* BaSrPtBr (space group P2_1/m), on the lattice of BaSrPtI: GGA-PBEsol electronic density of states near the Fermi level (within about 0.2 eV) 0.394 states/eV per atom